Calculated properties

Within DFT (r2SCAN), CuNiLa (C2/m, monoclinic) is found to have a g(E_F) of 0.73 per eV per atom.